Calculated properties

Ga7AlP8 (F-43m), P on Al's site, in the growth that favours it most / r2SCAN with HSE06 band edges / energy of formation for net charge +2 with the electron chemical potential at the VBM: -0.33 eV / energy of formation for net charge +1 with the electron chemical potential at the VBM: 0.68 eV / energy of formation for net charge 0 with the electron chemical potential at the VBM: 2.02 eV / energy of formation for net charge -1 with the electron chemical potential at the VBM: 3.98 eV / energy of formation for net charge -2 with the electron chemical potential at the VBM: 6.31 eV